First-principles data

Compound, System, Theory, Remark, Barrier to long-range migration in 3D [eV]
tetragonal O2Zr, "interstitial hydrogen diffusion, q = +1", RPA+ on HSE06's orbitals, this method missed its lab check, 0.36